Calculations on HfTa₃C₄ (space group C2/m) with DFT (PBEsol) yield a volume of the conventional unit cell of 179.6 Å³ and a number of formula units Z of 2.
With DFT (PBEsol), we obtain for Sc₄RhCo₂Zn (space group R3̄m) a volume of the conventional unit cell (hexagonal axes, 24 atoms) of 378.5 Å³.
Calculations on ordered LiMg₀.₅Zn₀.₅P (space group P4̄m2) with LAK yield a volume of the conventional unit cell (6 atoms) of 101.5 Å³.
With WC, we obtain for Pd2AgSn (space group P4/mmm) a volume of the conventional unit cell of 132.2 Å³, a number of formula units Z of 2 and a volume per atom of 16.53 Å³.